Simulation summary

Crystal	Space group	Method	Cell volume V (Z = 4) [Å³]	Volume per atom [Å³]
orthorhombic SrYCuS3	Cmcm	vdW-DF-cx	507.9	21.16